First-principles data

At the DFT-HSE06 level, SnGe4Se4Te in Cm shows a theoretical largest energy gap near the Fermi level of 0.389 eV and a theoretical energy of the lowest unoccupied state relative to the highest occupied state of 0.389 eV.
According to DFT-r2SCAN, Cs2K3IrO6 in C2/m has a size of the spin moment per iridium atom with spin-orbit interaction included of 0.68 μB.
At the r²SCAN+U level, the (01-12) facet of BaNi2(AsO4)2 in R-3 (O-terminated, with Ni beneath) shows a surface relaxation Δz of the outer O atoms (relative to the slab center, outward positive) of 0.00 Å.
According to DFT-r2SCAN, CeFe4Al8 in I4/mmm has an intensity reflection coefficient at 450 nm of 50 %, an intensity reflection coefficient at 550 nm of 52 %, an intensity reflection coefficient at 633 nm of 55 % and an intensity reflection coefficient at 650 nm of 55 %.
According to DFT-r2SCAN, MgHfNb2N4 in P2/m has a C11 of 469 GPa, a C12 of 143 GPa, a C13 of 203 GPa, a C22 of 480 GPa, a C23 of 174 GPa and a C33 of 439 GPa.
At the DFT-r2SCAN level, ThNbC2 in Pnma shows an unscreened plasma energy of the conduction electrons of 2.81 eV, a lowest bare plasma energy over all polarisations of 2.25 eV, a lowest bulk plasmon energy of 15.99 eV, a solar absorptance α_s (opaque) of 53 %, a T_lum (film thickness 10 nm) of 30 % and a hyperbolic bandwidth of 0.00 eV.
At the DFT-r2SCAN level, MnCo5 in Cmmm shows a Mn 3d partial density of states at the Fermi level per eV per Mn atom of 0.32 and a Co 3d partial density of states at the Fermi level per eV per Co atom of 0.75.
At the r²SCAN+rVV10 with HSE06 band edges level, a sulfur-on-silicon antisite (S_Si) in GeSiS3 in P21/c (in the growth that favours it most) shows an E_f(q = +2, E_F = E_VBM) of 2.68 eV, an E_f(q = +1, E_F = E_VBM) of 3.05 eV, an E_f(q = 0, E_F = E_VBM) of 3.68 eV, an E_f(q = -1, E_F = E_VBM) of 4.43 eV, an E_f(q = -2, E_F = E_VBM) of 6.02 eV and an E_f(q = -3, E_F = E_VBM) of 8.38 eV.
At the DFT-r2SCAN level, Ti2NbPd in P4/mmm shows a D_calc of 7.47 g/cc, an energy relative to the most stable decomposition products of 16 meV/atom, a crystal binding energy relative to isolated atoms of 5.30 eV/atom and a DOS at E_F of 0.78 per eV per atom.
At the DFT-HSE06 level, Hg4CdS3Se2 in I4mm shows an atomic volume of 21.9 Å³ per atom.
At the r²SCAN+rVV10 with HSE06 band edges level, NaCl (100) contacted by TaIr3 (100) (remark: this method failed a lab check: a barrier's change between two metals on one substrate) shows a φ_Bn of 2.04 eV and a φ_Bp of 4.65 eV.
At the r²SCAN + spin-orbit coupling level, electron carriers in kesterite Ag2ZnGeS4 shows a thermopower at 300 K for a doping level of 1e+18 cm⁻³ of -282 μV/K, a thermopower at 300 K for a doping level of 1e+19 cm⁻³ of -113 μV/K and a thermopower at 300 K for a doping level of 1e+20 cm⁻³ of -31 μV/K.